| compound | space group | functional | remark | result |
|---|---|---|---|---|
| rhombohedral K$_3$Cu$_3$P$_2$ | R$\bar{3}$m | r2SCAN + spin-orbit coupling | The undoped crystal's own electrons and holes change the coefficient by 10 μV/K or more up to 10¹⁸ per cm³ at 900 K, and the second set's often at heavier doping and lower temperature too. Those values hang on the gap, and on giving electrons and holes the same relaxation time. r2SCAN usually makes a gap too narrow. HSE06 gives these bands a gap of 2.08 eV | σ/τ at zero doping and T = 900 K 0.0026 ×10¹⁸ per Ω m s |
| tetragonal ordered CdTe$_{0.5}$Se$_{0.5}$ | I$\bar{4}$2d | r2SCAN + spin-orbit coupling | The undoped crystal's own electrons and holes change the coefficient by 10 μV/K or more up to 10¹⁸ per cm³ at 900 K, and the second set's often at heavier doping and lower temperature too. Those values hang on the gap, and on giving electrons and holes the same relaxation time. r2SCAN usually makes a gap too narrow. HSE06 gives these bands a gap of 1.27 eV | intrinsic σ/τ along the a axis at 600 K 0.00054 ×10¹⁸ per Ω m s; intrinsic σ/τ along the a axis at 900 K 0.019 ×10¹⁸ per Ω m s; σ$_{cc}$/τ at zero doping and T = 600 K 0.00055 ×10¹⁸ per Ω m s; σ$_{cc}$/τ at zero doping and T = 900 K 0.019 ×10¹⁸ per Ω m s |
| orthorhombic Ca$_2$CdAs$_2$ | Cmc2$_1$ | r2SCAN + spin-orbit coupling | - | intrinsic σ/τ along the a axis at 900 K 0.0019 ×10¹⁸ per Ω m s; σ$_b$/τ (undoped, 900 K) 0.00084 ×10¹⁸ per Ω m s; σ$_{cc}$/τ at zero doping and T = 900 K 0.00080 ×10¹⁸ per Ω m s |
| orthorhombic ordered Ba$_{0.5}$Sr$_{1.5}$Sn | Pmc2$_1$ | r2SCAN + spin-orbit coupling | The undoped crystal's own electrons and holes change the coefficient by 10 μV/K or more up to 10¹⁹ per cm³ at 600 K and up to 10²⁰ at 900 K, and the second set's often at heavier doping and lower temperature too. Those values, of which some even have their sign reversed, hang on the gap, and on giving electrons and holes the same relaxation time. r2SCAN usually makes a gap too narrow | σ/τ at zero doping and T = 300 K 0.00039 ×10¹⁸ per Ω m s; σ/τ at zero doping and T = 600 K 0.072 ×10¹⁸ per Ω m s; σ/τ at zero doping and T = 900 K 0.52 ×10¹⁸ per Ω m s |
| tetragonal Cu$_3$PSe$_4$ | I$\bar{4}$2m | r2SCAN + spin-orbit coupling | The undoped crystal's own electrons and holes change the coefficient by 10 μV/K or more up to 10¹⁸ per cm³ at 300 K, up to 10¹⁹ at 600 K and up to 10²⁰ at 900 K, and the second set's often at heavier doping and lower temperature too. Those values, of which some even have their sign reversed, hang on the gap, and on giving electrons and holes the same relaxation time. r2SCAN usually makes a gap too narrow. HSE06 gives these bands a gap of 0.89 eV | σ/τ at zero doping and T = 300 K 0.020 ×10¹⁸ per Ω m s; σ/τ at zero doping and T = 600 K 0.67 ×10¹⁸ per Ω m s; σ/τ at zero doping and T = 900 K 2.8 ×10¹⁸ per Ω m s |
| monoclinic SrCaGaGeN | P2$_1$/m | HSE06 + spin-orbit coupling | - | σ/τ at zero doping and T = 300 K 0.00031 ×10¹⁸ per Ω m s; σ/τ at zero doping and T = 600 K 0.096 ×10¹⁸ per Ω m s; σ/τ at zero doping and T = 900 K 0.81 ×10¹⁸ per Ω m s |
| trigonal AsTe | P$\bar{3}$m1 | r2SCAN + spin-orbit coupling | The undoped crystal's own electrons and holes change the coefficient by 10 μV/K or more up to 10¹⁹ per cm³ at 300 K, up to 10²⁰ at 600 K and up to 10²⁰ at 900 K, and the second set's often at heavier doping and lower temperature too. Those values, of which some even have their sign reversed, hang on the overlap, and on giving electrons and holes the same relaxation time. r2SCAN can close a real gap | intrinsic σ/τ along the a axis at 300 K 6.6 ×10¹⁸ per Ω m s; intrinsic σ/τ along the a axis at 600 K 15 ×10¹⁸ per Ω m s; intrinsic σ/τ along the a axis at 900 K 23 ×10¹⁸ per Ω m s |
| orthorhombic HgGeSe | Pmn2$_1$ | HSE06 + spin-orbit coupling | - | intrinsic σ/τ along the a axis at 300 K 0.00085 ×10¹⁸ per Ω m s; intrinsic σ/τ along the a axis at 600 K 0.17 ×10¹⁸ per Ω m s; intrinsic σ/τ along the a axis at 900 K 1.2 ×10¹⁸ per Ω m s; σ$_b$/τ (undoped, 300 K) 0.00076 ×10¹⁸ per Ω m s; σ$_b$/τ (undoped, 600 K) 0.15 ×10¹⁸ per Ω m s; σ$_b$/τ (undoped, 900 K) 1.1 ×10¹⁸ per Ω m s |
| tetragonal AgBi$_2$CuO$_2$Se$_2$ | P$\bar{4}$m2 | r2SCAN + spin-orbit coupling | The undoped crystal's own electrons and holes change the coefficient by 10 μV/K or more up to 10¹⁹ per cm³ at 600 K and up to 10²⁰ at 900 K, and the second set's often at heavier doping and lower temperature too. Those values, of which some even have their sign reversed, hang on the gap, and on giving electrons and holes the same relaxation time. r2SCAN usually makes a gap too narrow. HSE06 gives these bands a gap of 0.83 eV | intrinsic σ/τ along the a axis at 300 K 0.0015 ×10¹⁸ per Ω m s; intrinsic σ/τ along the a axis at 600 K 0.23 ×10¹⁸ per Ω m s; intrinsic σ/τ along the a axis at 900 K 1.5 ×10¹⁸ per Ω m s; σ$_{cc}$/τ at zero doping and T = 300 K 0.00064 ×10¹⁸ per Ω m s; σ$_{cc}$/τ at zero doping and T = 600 K 0.068 ×10¹⁸ per Ω m s; σ$_{cc}$/τ at zero doping and T = 900 K 0.32 ×10¹⁸ per Ω m s |
| orthorhombic AuInSnS$_3$ | Cmcm | r2SCAN + spin-orbit coupling | The undoped crystal's own electrons and holes change the coefficient by 10 μV/K or more up to 10¹⁸ per cm³ at 900 K, and the second set's often at heavier doping and lower temperature too. Those values hang on the gap, and on giving electrons and holes the same relaxation time. r2SCAN usually makes a gap too narrow. HSE06 gives these bands a gap of 1.26 eV | σ/τ at zero doping and T = 600 K 0.0013 ×10¹⁸ per Ω m s; σ/τ at zero doping and T = 900 K 0.043 ×10¹⁸ per Ω m s |
| rhombohedral Ba$_4$PdO$_6$ | R$\bar{3}$c | r2SCAN + spin-orbit coupling | - | intrinsic σ/τ along the a axis at 900 K 0.00029 ×10¹⁸ per Ω m s; σ$_{cc}$/τ at zero doping and T = 900 K 0.00049 ×10¹⁸ per Ω m s |
| 3R-MoTe$_2$ | - | r2SCAN + spin-orbit coupling | The undoped crystal's own electrons and holes change the coefficient by 10 μV/K or more up to 10¹⁹ per cm³ at 900 K, and the second set's often at heavier doping and lower temperature too. Those values hang on the gap, and on giving electrons and holes the same relaxation time. r2SCAN usually makes a gap too narrow. HSE06 gives these bands a gap of 1.18 eV | σ/τ at zero doping and T = 600 K 0.0021 ×10¹⁸ per Ω m s; σ/τ at zero doping and T = 900 K 0.074 ×10¹⁸ per Ω m s |
| 3R-MoS$_2$ | R3m | r2SCAN + spin-orbit coupling | The undoped crystal's own electrons and holes change the coefficient by 10 μV/K or more up to 10¹⁸ per cm³ at 900 K, and the second set's often at heavier doping and lower temperature too. Those values hang on the gap, and on giving electrons and holes the same relaxation time. r2SCAN usually makes a gap too narrow. HSE06 gives these bands a gap of 1.41 eV | intrinsic σ/τ along the a axis at 600 K 0.00068 ×10¹⁸ per Ω m s; intrinsic σ/τ along the a axis at 900 K 0.031 ×10¹⁸ per Ω m s; σ$_{cc}$/τ at zero doping and T = 600 K 0.00040 ×10¹⁸ per Ω m s; σ$_{cc}$/τ at zero doping and T = 900 K 0.020 ×10¹⁸ per Ω m s |
| PrAgPb | P63mc | r2SCAN + spin-orbit coupling | The undoped crystal's own electrons and holes change the coefficient by 10 μV/K or more up to 10²⁰ per cm³ at 300 K, up to 10²⁰ at 600 K and up to 10²⁰ at 900 K, and the second set's often at heavier doping and lower temperature too. Those values, of which some even have their sign reversed, hang on the overlap, and on giving electrons and holes the same relaxation time. r2SCAN can close a real gap. In the DFT code and without spin-orbit coupling, HSE06 gives these bands no gap | intrinsic σ/τ along the a axis at 300 K 51 ×10¹⁸ per Ω m s; intrinsic σ/τ along the a axis at 600 K 52 ×10¹⁸ per Ω m s; intrinsic σ/τ along the a axis at 900 K 53 ×10¹⁸ per Ω m s; σ$_{cc}$/τ at zero doping and T = 300 K 19 ×10¹⁸ per Ω m s; σ$_{cc}$/τ at zero doping and T = 600 K 22 ×10¹⁸ per Ω m s; σ$_{cc}$/τ at zero doping and T = 900 K 26 ×10¹⁸ per Ω m s |
| CoGeS | P21/c | r2SCAN + spin-orbit coupling | The undoped crystal's own electrons and holes change the coefficient by 10 μV/K or more up to 10¹⁸ per cm³ at 300 K, up to 10²⁰ at 600 K and up to 10²⁰ at 900 K, and the second set's often at heavier doping and lower temperature too. Those values hang on the gap, and on giving electrons and holes the same relaxation time. r2SCAN usually makes a gap too narrow. HSE06 gives these bands a gap of 0.39 eV | σ/τ at zero doping and T = 300 K 0.088 ×10¹⁸ per Ω m s; σ/τ at zero doping and T = 600 K 1.9 ×10¹⁸ per Ω m s; σ/τ at zero doping and T = 900 K 6.3 ×10¹⁸ per Ω m s |
| tetragonal RhTaO$_4$ | I4$_1$md | r2SCAN + spin-orbit coupling | The undoped crystal's own electrons and holes change the coefficient by 10 μV/K or more up to 10¹⁸ per cm³ at 900 K, and the second set's often at heavier doping and lower temperature too. Those values hang on the gap, and on giving electrons and holes the same relaxation time. r2SCAN usually makes a gap too narrow. HSE06 gives these bands a gap of 2.72 eV | intrinsic σ/τ along the a axis at 600 K 3e-05 ×10¹⁸ per Ω m s; intrinsic σ/τ along the a axis at 900 K 0.0034 ×10¹⁸ per Ω m s; σ$_{cc}$/τ at zero doping and T = 600 K 4e-05 ×10¹⁸ per Ω m s; σ$_{cc}$/τ at zero doping and T = 900 K 0.0045 ×10¹⁸ per Ω m s |